Calculated properties

| Compound | Symmetry | System | Method | Remark | Result |
|---|---|---|---|---|---|
| FO4PSn | Pnma | - | r2SCAN meta-GGA | - | bulk modulus 66 GPa |
| Ba2GaSnP (barium gallium tin phosphide) | P21/m | - | r2SCAN + spin-orbit coupling | The undoped crystal's own electrons and holes change the coefficient by 10 μV/K or more up to 10¹⁹ per cm³ at 300 K, up to 10²⁰ at 600 K and up to 10²⁰ at 900 K, and the second set's often at heavier doping and lower temperature too. Those values hang on the gap, and on giving electrons and holes the same relaxation time. r2SCAN usually makes a gap too narrow. HSE06 gives these bands a gap of 0.25 eV | undoped carriers of each sign (300 K) 7.5e+18 per cm³; undoped carriers of each sign (600 K) 3.2e+19 per cm³; undoped carriers of each sign (900 K) 7.5e+19 per cm³ |
| B6Ba7FeO18 | P-1 | (100) slab, Ba termination above 2 O, from the bulk band edges | HSE06 hybrid DFT | - | surface ionization energy 4.70 eV |
| Pt-Au-Bi compound PtAu2Bi4 | Cmmm | - | r2SCAN+rVV10 | - | nearest neighbours (Au–Au) 2.76 Å; nearest neighbours (Au–Bi) 2.88 Å; nearest neighbours (Pt–Bi) 2.92 Å |